DFT results

r2SCAN+U run on Sr4Cu2O7 in P2_1/c finished: mass density = 5.43 g/cm^3, energy relative to competing phases = -1 meV/atom
r²SCAN run on Co5PdS8 in F-43m finished: mass density = 5.12 g/cm^3
r2SCAN+U+rVV10 run on FeSb3O6 in P21/c finished: mass density = 5.87 g/cm^3, energy relative to competing phases = 40 meV/atom
r²SCAN run on Ta2Mn in I4/mmm finished: mass density = 14.89 g/cm^3, energy relative to competing phases = 18 meV/atom, atomization energy per atom = 6.45 eV atom⁻¹, density of states at the Fermi energy = 0.35 per eV per atom
r²SCAN run on SrPt2Ge2 in I4/mmm finished: mass density = 10.4 g/cm^3
r²SCAN run on Pr2C2Te in C2/c finished: mass density = 6.22 g/cm^3, energy relative to competing phases = -63 meV/atom, density of states at the Fermi energy = 0.24 per eV per atom
r²SCAN run on CsNaGe2H6 in Pm finished: mass density = 2.550 g/cm^3, average nearest-neighbor distance = 1.813 Å, cell parameter a = 5.443 Å, length of lattice vector b = 5.760 Å, cell parameter along the c axis = 6.572 Å, angle β between the conventional lattice vectors a and c = 103.9 deg
r²SCAN run on ScAsO3 in Pnma finished: mass density = 4.68 g/cm^3, energy relative to competing phases = 77 meV/atom, atomization energy per atom = 5.54 eV atom⁻¹
r2SCAN+rVV10 run on Se0.63Ge0.31Te0.06 glass (remark: a learned potential made the glass) finished: ρ = 4.221 g/cm^3, Young's modulus (Y) = 15.139 GPa, CN_avg = 2.623, average nearest-neighbor bond length = 2.402 Å, formation energy per atom (E_form) = -0.167 eV atom⁻¹
r2SCAN+rVV10 run on Ta0.52Ti0.21Ge0.2Hf0.07O2.26 glass (remark: a learned potential made the glass) finished: ρ = 6.28 g/cm^3
r²SCAN run on Be2BN in R-3m finished: mass density = 2.42 g/cm^3, energy relative to competing phases = 125 meV/atom, atomization energy per atom = 5.32 eV atom⁻¹, density of states at the Fermi energy = 0.13 per eV per atom
r2SCAN+rVV10 run on Al0.6Ti0.4O1.7 glass (remark: a learned potential made the glass) finished: ρ = 3.54 g/cm^3
r²SCAN run on Pt17Ge9 in Amm2 finished: mass density = 15.93 g/cm^3, energy relative to competing phases = 68 meV/atom, atomization energy per atom = 5.42 eV atom⁻¹, density of states at the Fermi energy = 0.19 per eV per atom
r²SCAN run on NiTaN2 in C2/m finished: mass density = 9.10 g/cm^3, energy relative to competing phases = 206 meV/atom, atomization energy per atom = 6.19 eV atom⁻¹, density of states at the Fermi energy = 0.03 per eV per atom
r²SCAN run on PdPt4Au2 in Cmmm finished: mass density = 18.9 g/cm^3
HSE run on RbOsF6 in R-3m finished: mass density = 4.579 g/cm^3, average nearest-neighbor distance = 2.024 Å, cell parameter a = 7.875 Å, cell parameter along the c axis = 7.893 Å, mean Os-site bond distance (CN = 6) = 1.879 Å
r2SCAN+rVV10 run on Sb0.39Te0.36Ge0.25 glass (remark: a learned potential made the glass) finished: ρ = 5.781 g/cm^3, Young's modulus (Y) = 29.497 GPa, CN_avg = 2.977, average nearest-neighbor bond length = 2.771 Å, formation energy per atom (E_form) = 0.080 eV atom⁻¹
r²SCAN run on In8Ir(PF6)7F6 in P-1 finished: mass density = 3.88 g/cm^3, energy relative to competing phases = 178 meV/atom, atomization energy per atom = 3.96 eV atom⁻¹
r²SCAN run on Sc2WN4 in P2/c finished: mass density = 6.46 g/cm^3, atomization energy per atom = 6.30 eV atom⁻¹
r2SCAN+rVV10 run on MgMoF8 in P-1 finished: mass density = 3.65 g/cm^3, atomization energy per atom = 4.52 eV atom⁻¹
r²SCAN run on TaNb3AsBi3 in Pmm2 finished: mass density = 11.13 g/cm^3, average nearest-neighbor distance = 2.781 Å, cell parameter a = 3.689 Å, length of lattice vector b = 3.724 Å, cell parameter along the c axis = 12.62 Å, mean Bi-site bond distance (CN = 6) = 2.856 Å
r²SCAN run on niobium monoselenide (NbSe) in R-3m finished: mass density = 7.20 g/cm^3, energy relative to competing phases = 541 meV/atom, atomization energy per atom = 4.84 eV atom⁻¹
r2SCAN+rVV10 run on Zr0.77Ge0.05Te0.18Ox glass (remark: a learned potential made the glass) finished: ρ = 5.336 g/cm^3, Young's modulus (Y) = 101 GPa, average cation CN = 5.89, average nearest-neighbor bond length = 2.093 Å, formation energy per atom (E_form) = -3.09 eV atom⁻¹
r²SCAN run on Cd2In3Sn3O12 in R3, no spin finished: mass density = 7.10 g/cm^3, atomization energy per atom = 4.34 eV atom⁻¹